Na₂Li₂CaBi₂ in R3̄m, no. 166 by PBEsol -> lowest optical phonon at the zone centre (negative if imaginary) 53.57 cm⁻¹
Sc2GaAs in Cmcm by r2SCAN -> colour CIELAB (L*) 74, colour CIELAB (a*) -1, colour CIELAB (b*) 3, colour CIELAB (C*) 3
Ag₂ZnSiO₄ in I4̄, no. 82, electron carriers by HSE06 with spin–orbit coupling -> Seebeck coefficient at 300 K (doping 1e+18 per cm³) -362 μV/K, Seebeck coefficient at 300 K (doping 1e+19 per cm³) -176 μV/K, Seebeck coefficient at 300 K (doping 1e+20 per cm³) -51 μV/K
YRuPdSi₂ in I4̄m2, no. 119 by r2SCAN -> field gradient Vzz (Y) -2.98 ×10²¹ V/m², field gradient's asymmetry (Y) 0.00, field gradient Vzz (Ru) -3.55 ×10²¹ V/m², field gradient's asymmetry (Ru) 0.00, quadrupole coupling size (Ru) 39.5 MHz, highest NQR line (Ru) 11.8 MHz
Co₄Pd in I4/mmm, no. 139, +0.75% biaxial strain in the (100) plane by PBEsol -> lattice constant c 17.40 Å, density 9.894 g/cm³, mean distance to the nearest neighbour 2.446 Å, shortest distance from Co to its first shell of neighbours 2.419 Å, longest distance from Co to its first shell of neighbours 2.642 Å, strain normal to the (100) plane -0.558 %
Y₂MoO₃(SeO₃)₃ in P1̄, no. 2 by r2SCAN -> energy above hull 0.0 meV/atom, cohesive energy 5.15 eV/atom, density 4.92 g/cm³
NiSc₂O₄ in P1̄, no. 2 by r2SCAN+U (remark: the magnetic order is undecided) -> magnetic moment 0.29 μB/atom
Cu₂NiSbS₄ in I4̄2m, no. 121 by r2SCAN -> magnetic moment 0.00 μB/atom